{"formula": "Hf1 P1 Pt5", "sg": "P4/mmm", "xc": "r²SCAN", "energy above hull [meV/atom]": 2, "cohesive energy [eV/atom]": 6.31, "states at Fermi level [per eV per atom]": 0.35, "unenhanced Sommerfeld coefficient [mJ/(mol K²)]": 5.67, "density [g/cm³]": 17.79, "formation energy with spin-orbit coupling [eV/atom]": -0.824}